DFT results

PaAgNa₂Br₈ (No. 10)
functional: r2SCAN+rVV10
NN Ag–Br separation: 2.56 Å
NN Pa–Br separation: 2.70 Å
NN Na–Br separation: 2.81 Å

Ag₄Mg₆Y (No. 187)
functional: r2SCAN meta-GGA
NN Mg–Ag separation: 2.72 Å
NN Y–Mg separation: 3.45 Å